Computed values

r²SCAN run on AuSr/amorphous ZrO2 (remark: a learned potential made the glass) finished: work function of the parted electrode = 2.60 eV, unrelaxed work of separation = 2.22 J/m²
r²SCAN run on TlZr on amorphous HfO2 (remark: a learned potential made the glass) finished: work function of the parted electrode = 3.537 eV, unrelaxed work of separation = 1.548 J/m²
r²SCAN run on crystalline Ta3TiN4/amorphous ZrO2, with 7 interfacial O atoms per nm² (remark: a learned potential made the glass) finished: work function of the parted electrode = 6.703 eV
r²SCAN run on NbRe/amorphous Al2O3 (remark: a learned potential made the glass) finished: work function of the parted electrode = 3.75 eV, unrelaxed work of separation = 2.86 J/m²
r²SCAN run on crystalline HfTaC2/amorphous ZrO2, with 4.5 interfacial O atoms per nm² (remark: a learned potential made the glass) finished: work function of the parted electrode = 5.001 eV
r²SCAN run on largely disordered Mg/amorphous ZrO2, with 2 interfacial O atoms per nm² (remark: a learned potential made the glass) finished: work function of the parted electrode = 3.636 eV
r²SCAN run on largely disordered Pb3V on amorphous HfO2 with 2 O/nm² between them (remark: a learned potential made the glass) finished: work function of the parted electrode = 4.731 eV, unrelaxed work of separation = 1.767 J/m²
r²SCAN run on crystalline RuTi/amorphous ZrO2, with 2 interfacial O atoms per nm² (remark: a learned potential made the glass) finished: work function of the parted electrode = 4.110 eV, unrelaxed work of separation = 4.191 J/m²
r²SCAN run on crystalline CrMo/amorphous ZrO2, with 2 interfacial O atoms per nm² (remark: a learned potential made the glass) finished: work function of the parted electrode = 4.623 eV, unrelaxed work of separation = 3.354 J/m²
r²SCAN run on crystalline CuRu/amorphous HfSiO4, with 7 interfacial O atoms per nm² (remark: a learned potential made the glass) finished: work function of the parted electrode = 5.793 eV, unrelaxed work of separation = 1.029 J/m²
r²SCAN run on largely disordered AuRu on amorphous HfO2 with 7 O/nm² between them (remark: a learned potential made the glass) finished: work function of the parted electrode = 6.099 eV
r²SCAN run on largely disordered Al3Os on amorphous HfO2 with 2 O/nm² between them (remark: a learned potential made the glass) finished: work function of the parted electrode = 4.682 eV, unrelaxed work of separation = 3.486 J/m²
r²SCAN run on crystalline NbWC2/amorphous HfSiO4 (remark: a learned potential made the glass) finished: work function of the parted electrode = 3.908 eV, unrelaxed work of separation = 1.245 J/m²
r²SCAN run on crystalline W3Ni/amorphous ZrO2, with 7 interfacial O atoms per nm² (remark: a learned potential made the glass) finished: work function of the parted electrode = 5.399 eV, unrelaxed work of separation = 2.342 J/m²
r²SCAN run on Mo3Ir on amorphous HfO2 (remark: a learned potential made the glass) finished: work function of the parted electrode = 4.118 eV, unrelaxed work of separation = 2.731 J/m²
r²SCAN run on crystalline Mo3AlN4/amorphous ZrO2 (remark: a learned potential made the glass) finished: work function of the parted electrode = 3.363 eV, unrelaxed work of separation = 2.524 J/m²